Computed values

formula & space group & method & formation energy [eV/atom] \\
\hline
BeCu2GeTe4 & #82 & GGA-PBEsol & -0.1 \\